Computed values

HSE run on LaSiP₃(010) slab [P2₁/c, #14], P termination above La, from the bulk band edges finished: surface electron affinity = 2.81 eV